| Compound | Symmetry | Functional | Net spin moment (with spin-orbit coupling) [μB per formula unit] |
|---|---|---|---|
| Hf5Al3 | P63/mcm | r²SCAN | 0.35 |
| GaO5Ra3 | I4/mcm, #140 | r²SCAN | 0.95 |
| Co3Li4O16Sn2Ti3 | Cm, #8 | r2SCAN+U | 1.01 |
| AmNaO4P | P3m1, #156 | r²SCAN | 6.87 |
| PaS3 | P21/m, #11 | r2SCAN+rVV10 | 0.30 |
| SbSc5Si2 | I4/mcm, #140 | r²SCAN | 2.27 |
| NiPtZn | Amm2, #38 | r²SCAN | 0.26 |
| La6IrTe2 | P-62m | r2SCAN+rVV10 | 0.06 |
| AuN3Y4 | P63/mmc, #194 | r²SCAN | 1.07 |
| AgAu2Y5 | I4/mcm, #140 | r²SCAN | 0.78 |
| IrRuTi2 | Fm-3m, #225 | r²SCAN | 0.19 |
| Mg2Pd6Pt | P42/mnm, #136 | r²SCAN | 0.50 |